First-principles data

Within DD-RSH-CAM, the Mg_Y defect in yttrium thiophosphate (space group I4₁/acd) (8a site at (0, 0.25, 0.38)) is found to have an ε(1-/1+) − Ev of 1.02 eV and an Ec − ε(1-/1+) of 2.73 eV.
Within HSE06, the Hf_Ti defect in ordered Hf₀.₅Ti₀.₅O₂ (space group I4₁/a) is found to have an ε(0/2+) − Ev of 0.66 eV and an Ec − ε(0/2+) of 4.30 eV.